## ordered Zn₀.₂₅Cd₀.₇₅Te in P4̄3m, no. 215
PET-OMAD-S (machine-learned potential) results
mean linear thermal expansion coefficient at 300 K: 9.107 10⁻⁶/K
mean Grüneisen parameter at 300 K: 0.932
heat capacity at constant pressure at 300 K: 48.92 J/(mol K)
entropy at 298.15 K: 91.04 J/(mol K)

## B₃Sb₂As in Imm2, no. 44
DFT (PBEsol) results
mean linear thermal expansion coefficient at 300 K: 4.399 10⁻⁶/K
mean Grüneisen parameter at 300 K: 0.828
heat capacity at constant pressure at 300 K: 109.68 J/(mol K)
entropy at 298.15 K: 114.54 J/(mol K)